Calculated properties

Be2GeSiP4 [I-4]
functional: a model fitted to full electron-phonon transport (PBEsol, on bands fitted to HSE06's)
maximum n-type power factor (direction-averaged, from a model fitted to full matrix elements): 18 μW/(cm K²)